Co2RuBe3 [C2/m, no. 12], double counting: fixed, bands: r2scan, kelvin: 600 | r2SCAN+DMFT at 600 K with a fixed double counting | magnetic-ion character at the poorer band edge in DMFT, set to 0 if gapless or if a wide band determines the gap 0.00 %
SrAu3Al4 [P4/mmm] | r2SCAN | interband part of Im ε(ω) at a photon energy of 3 eV 13 | interband part of Im ε(ω) at a photon energy of 5 eV 5.3
ScAsSe [I4/mmm, no. 139] | r2SCAN | real part of the dielectric function at 633 nm 5.6 | ε2 at 633 nm 10
KZnInF6 [P-31c, no. 163] | r2SCAN | mean atomic volume 16.4 Å³/atom
Mo2RhPt [Pmm2, no. 25] | r2SCAN | plasma frequency 5.93 eV | square root of the mean-square Fermi velocity 6.14 ×10⁵ m/s | ρ0 × λ 8.76 ×10⁻¹⁶ Ω m² | minimum unscreened plasma frequency 4.82 eV | highest plasma frequency ωp in any direction 6.99 eV | ρλ along the most favorable axis 6.61 ×10⁻¹⁶ Ω m²
A-site-ordered perovskite CaMn3V4O12 | r2SCAN | magnetization M 0.95 μB/atom
La2PtAu [Amm2] | r2SCAN | spectral position of the reflectivity minimum 500 nm | reflectance R(λ_dip) 34 %
HfTi4In5 [P4/mmm] | r2SCAN with spin–orbit coupling | orbital moment of Hf for a-axis magnetisation -0.002 μB
In2TeSe [P-6m2, no. 187], 600 K | r2SCAN+rVV10 | lattice thermal conductivity along the a axis 3.3 W m⁻¹ K⁻¹ | lattice thermal conductivity κl in the b direction 3.3 W m⁻¹ K⁻¹ | κph ∥ c 0.35 W m⁻¹ K⁻¹
MnFePtAl [F-43m] | MACE-MPA-0 (machine-learned potential) | minimum optical phonon frequency ω_min at the Γ point (imaginary modes negative) 164.4 cm⁻¹
MnTe2S6 [C2/m, no. 12] | r2SCAN+rVV10 | distance to the convex hull 81 meV/atom | cohesive energy of the solid 3.18 eV/atom | ρ 4.04 g/cm3 | DFT+SOC formation energy -0.177 eV/atom
CaNiGe [C2/m, no. 12] | HSE06 | calculated band gap 0.00 eV
Cs3La(N3)6 [P-1], (001) surface, ending in N over N and CsN | r2SCAN | outward displacement of the outermost N atoms relative to the slab centre -0.26 Å
LaScZnIn [P42/mmc] | HSE06 | mean atomic volume 25.5 Å³/atom
Li on GaP(001) | r2SCAN with HSE06 band edges (remark: this method failed a lab check: a barrier's change between two contacts on one III–V crystal; this method failed a lab check: a barrier's change between two nitrides or other such compounds on Si or Ge) | ΦBn 0.828 eV | ΦBp 1.41 eV
α-quartz SiO2 [P3221], S on O's site next to interstitial O | PBE0 | (+/0) thermodynamic transition level above the valence band edge 2.76 eV | (0/2-) thermodynamic transition level above the valence band edge 5.63 eV
TiTaMnRu [P4mm] | r2SCAN | real part of the dielectric function at 633 nm 22 | ε2 at 633 nm 33
samarium metaborate [C2/c, no. 15], 600 K | r2SCAN | median group velocity of heat-carrying phonons along the direction of lowest thermal conductivity 2.2 km s⁻¹ | median relaxation time τ of the heat carriers in the most thermally resistive direction 1.9 ps
amorphous Si52Li23B16La9 oxide | r2SCAN+rVV10 (remark: a learned potential made the glass; this method failed its lab check; its conductivities tend to be low) | vibrational thermal conductivity at 600 K in the Allen–Feldman model 0.922 W m⁻¹ K⁻¹
KCoMnS3 [P2_1/m, no. 11] | r2SCAN | electric field gradient Vzz at K -1.62 ×10²¹ V/m² | asymmetry parameter of the electric field gradient at K 0.79 | magnitude of the K quadrupole coupling constant 2.36 MHz | highest NQR transition frequency for K 1.30 MHz | electric field gradient Vzz at Co 4.50 ×10²¹ V/m² | asymmetry parameter of the electric field gradient at Co 0.69
BaIr3Si7 [R-3c, no. 167] | r2SCAN | real part of the dielectric function at 633 nm 14 | ε2 at 633 nm 13
C12H9N3O2S [P-1, no. 2] | r2SCAN+rVV10 | splitting of the top two valence bands 0.00 eV
Ga4AsP3 [P-43m, no. 215] | an optimally tuned hybrid (PBE-based, with a spin-orbit correction) | calculated direct–fundamental bandgap difference (optimally tuned hybrid functional) 0.00 eV
K2GeAs2 [Ibam], interstitial Ge | HSE06 | (2+/+) thermodynamic transition level above the valence band edge 0.43 eV | (2+/+) thermodynamic transition level below the conduction band edge 1.15 eV | (+/0) thermodynamic transition level above the valence band edge 0.70 eV | (+/0) thermodynamic transition level below the conduction band edge 0.87 eV | (0/-) thermodynamic transition level above the valence band edge 1.20 eV | (0/-) thermodynamic transition level below the conduction band edge 0.38 eV